Simulation summary

compound, symmetry, functional, result
antiperovskite Ca3NBi, Pm-3m, PBEsol, volume of the unit cell (Z = 1) 114.3 Å³
zinc monoxide, #166, PBE+D3(BJ), volume of the unit cell (hexagonal axes) 59.72 Å³; number of formula units Z 3; volume per atom 9.954 Å³